DFT results

Task: estimate the DFT-r2SCAN result for Fe₂Pt₉Ag in P4/mmm.
Answer: E_hull 20 meV/atom, cohesive energy per atom 5.48 eV per atom, density of states at the Fermi level 0.71 per eV per atom, bare Sommerfeld coefficient 20.2 mJ/(mol K²), ρ 18.22 g/cm^3 and energy of formation including the spin-orbit interaction -0.186 eV per atom

Task: estimate the r²SCAN+rVV10 result for amorphous Sn₀.₆₂In₀.₂₁Ga₀.₁₇O₁.₈₁ (remark: a learned potential made the glass).
Answer: phonon entropy at 300 K 2.39 k_B per atom and ZPE 67.8 meV/atom

Q: What does PBEsol+DMFT give for TiW₃ in Fm-3m?
A: The coefficient of the T-linear term in the electronic heat capacity is 7.888 mJ/(mol K²).

Q: What does DFT-r2SCAN give for Pd₅InBi₂ in I4/mmm?
A: The E_hull is 108 meV/atom, the cohesive energy per atom is 3.73 eV per atom, the density of states at the Fermi level is 0.33 per eV per atom, the bare Sommerfeld coefficient is 6.24 mJ/(mol K²), the ρ is 11.85 g/cm^3 and the energy of formation including the spin-orbit interaction is -0.252 eV per atom.

Task: estimate the r²SCAN, harmonic, at constant volume result for TaNiGa in Pnma.
Answer: CV(298 K) from r2SCAN harmonic phonons 69.3 J/(mol K)

Q: What does DFT-r2SCAN give for HgGa₄As₄S in R3m?
A: The constant-volume heat capacity (Cv, 50 K) is 76 J/(mol K), the constant-volume heat capacity (Cv, 100 K) is 150 J/(mol K), the constant-volume heat capacity (Cv, 200 K) is 214 J/(mol K), the constant-volume heat capacity (Cv, 298 K) is 232 J/(mol K), the constant-volume heat capacity (Cv, 600 K) is 245 J/(mol K) and the constant-volume heat capacity (Cv, 1000 K) is 248 J/(mol K).

Task: estimate the PBEsol+DMFT result for MgTiZn in P4/nmm.
Answer: coefficient of the T-linear term in the electronic heat capacity 5.454 mJ/(mol K²)

Task: estimate the PBEsol+DMFT result for ZrVS2Se2 in P-6m2 (on the lattice of MoVS2Se2).
Answer: coefficient of the T-linear term in the electronic heat capacity 15.372 mJ/(mol K²)